Computed values

When AgCuSc2O4 (space group P-6m2) is calculated with r²SCAN (remark: signs depend on the cell's orientation), the electrons' part of the Pockels coefficient (r22) is 0.09 pm/V.